Simulation summary

YbAs2O6 [#162] was studied in HSE06, where its calculated smallest valence-to-conduction band separation at the same k-point equals 0.42 eV.